First-principles data

With PBE0, we obtain for tetragonal SnGeSi5C (I-4, no. 82) a unit cell volume of 295.4 Å³ and a number of formula units Z of 2.
Calculations on orthorhombic MgZn2Se2Te (Imm2, no. 44) with DFT-PBEsol yield a unit cell volume of 305.6 Å³ and a number of formula units Z of 2.
Calculations on hexagonal YRuZn (P-6m2, no. 187) with r²SCAN+SOC yield a unit-cell volume of 57.38 Å³, a number of atoms in the cell of 3 and a volume per atom of 19.13 Å³.
With r²SCAN+rVV10, we obtain for trigonal InSiSe3 (P-31m, no. 162) a unit cell volume (10 atoms) of 249.8 Å³ and a volume per atom of 24.98 Å³.
Calculations on rhombohedral Ir3CuAl3 (R3m, no. 160) with DFT-PBEsol yield a conventional cell volume (hexagonal axes, Z = 3) of 293.9 Å³ and a volume per atom of 14.00 Å³.
With PET-OMAD-S (machine-learned potential), we obtain for h-ScN (P63/mmc) a volume of the conventional unit cell of 52.55 Å³, a number of atoms in the cell of 4 and a volume per atom of 13.14 Å³.
Calculations on Al2PAs (P-4m2) with DFT-PBEsol yield a conventional cell volume of 86.49 Å³ and a number of atoms in the cell of 4.
Calculations on monoclinic ordered Na0.5Li0.5VO3 (C2/c, no. 15) with PBE+U yield a unit-cell volume of 575.6 Å³, a number of atoms in the cell of 40 and a volume per atom of 14.39 Å³.
With BEEF-vdW, we obtain for hexagonal NbRh3 (P63/mmc, no. 194) a cell volume of 119.3 Å³, a number of atoms in the cell of 8 and a volume per atom of 14.91 Å³.
With DFT-PBEsol, we obtain for rhombohedral Cd6ZnS7 (R3m, no. 160) a cell volume (hexagonal axes, 42 atoms) of 1003 Å³ and a volume per atom of 23.89 Å³.
Calculations on hexagonal NaLiS (P63/mmc, no. 194) with DFT-r2SCAN yield a unit cell volume of 106.2 Å³ and a number of formula units Z of 2.
Calculations on Sc6Hf3Ge2C6 (C2/m) with DFT-r2SCAN yield a conventional cell volume of 543.0 Å³ and a number of formula units Z of 2.
With DFT (LDA), we obtain for rhombohedral PbZn3STe3 (R3m, no. 160) a unit cell volume (hexagonal axes, 24 atoms) of 673.1 Å³.
Calculations on Ca2Nb2O7 (Fd-3m) with DFT-r2SCAN yield a cell volume V (Z = 8) of 1136 Å³.
With DFT-PBEsol, we obtain for tetragonal CaPdGa6 (P4/mmm, no. 123) a volume of the conventional unit cell (8 atoms) of 148.2 Å³.
Calculations on trigonal SnO2 (P3221, no. 154) with DFT (LDA) yield a unit cell volume (9 atoms) of 132.5 Å³ and a volume per atom of 14.73 Å³.